Formula & Symmetry & Method & Result \\
\hline
tetragonal NaCu2VTe4 & P-42m, #111 & GGA-PBEsol & conventional cell volume 251.9 Å³; number of formula units Z 1 \\
A15 Mo3Pt & Pm-3n, #223 & EAM (force field) & conventional cell volume (8 atoms) 128.3 Å³ \\
InAl3Sb2As2 & P-4m2 & GGA-PBEsol & conventional cell volume 218.6 Å³; number of atoms in the cell 8 \\
YSc3In4O12 & R3 & SevenNet-0 (machine-learned potential) & conventional cell volume (hexagonal axes) 781.7 Å³; number of formula units Z 3 \\
Ba2Ir2CuRhB4 & C222 & PET-OMat-S (machine-learned potential) & conventional cell volume (Z = 2) 351.0 Å³ \\
BaRh2Si2 & P21/c & r²SCAN & conventional cell volume (20 atoms) 408.8 Å³ \\
KUS2 & R-3m & r2SCANh & conventional cell volume (hexagonal axes, 12 atoms) 336.8 Å³ \\
rhombohedral CuAg3O2 & R-3m, #166 & MACE-MPA-0 (machine-learned potential) & conventional cell volume (hexagonal axes, Z = 3) 310.2 Å³; volume per atom 17.24 Å³ \\
orthorhombic barium zirconium selenide & Pnma, #62 & r2SCANh & conventional cell volume (20 atoms) 568.2 Å³ \\
rhombohedral Cd2Zn3S2Se3 & R3m, #160 & r2SCAN+D4 & conventional cell volume (hexagonal axes) 704.0 Å³; number of formula units Z 3; volume per atom 23.47 Å³ \\
orthorhombic BaCo2O3 & Cmmm, #65 & PBE+U & conventional cell volume (Z = 2) 191.0 Å³; volume per atom 15.92 Å³ \\
La6C2NCl3 & C2/m & r²SCAN & conventional cell volume (Z = 2) 553.7 Å³ \\
rhombohedral Sr6Cd2As2S5 & R-3m, #166 & r²SCAN & conventional cell volume (hexagonal axes, Z = 3) 1220 Å³; volume per atom 27.10 Å³ \\
sylvanite AgAuTe4 & - & r2SCANh & conventional cell volume 354.4 Å³; number of atoms in the cell 12 \\
orthorhombic K2CuNbS4 & Fddd, #70 & r2SCAN+rVV10 & conventional cell volume 1638 Å³; number of formula units Z 8 \\
hexagonal Ag3In & P-6m2, #187 & PET-MAD-S 1.6 (machine-learned potential) & conventional cell volume (Z = 1) 75.57 Å³; volume per atom 18.89 Å³ \\
orthorhombic Y5As4Te & Immm, #71 & PET-OMat-S (machine-learned potential) & conventional cell volume (Z = 2) 513.2 Å³ \\
rhombohedral lead(IV) sulfide & R-3m, #166 & r2SCAN+rVV10 & conventional cell volume (hexagonal axes, Z = 9) 653.1 Å³; volume per atom 24.19 Å³ \\
tetragonal CsKMnF2Cl4 & I-4m2, #119 & rMS-RPBEl & conventional cell volume (Z = 2) 555.8 Å³; volume per atom 30.88 Å³ \\
monoclinic calcium metatantalate & C2/m, #12 & PET-MAD-S 1.6 (machine-learned potential) & conventional cell volume 246.8 Å³; number of formula units Z 2; volume per atom 13.71 Å³ \\
RbPrCdS3 & Cmcm & r2SCAN+rVV10 & conventional cell volume 681.1 Å³; number of formula units Z 4 \\
trigonal ZrMo4Se10 & P-3m1, #164 & rVV10 & conventional cell volume (Z = 1) 328.9 Å³; volume per atom 21.93 Å³ \\
triclinic manganese mononitride & P-1, #2 & r²SCAN & conventional cell volume (Z = 4) 90.48 Å³ \\
Ruddlesden-Popper Sr2HfO4 & I4/mmm, #139 & LAK & conventional cell volume 215.9 Å³; number of formula units Z 2 \\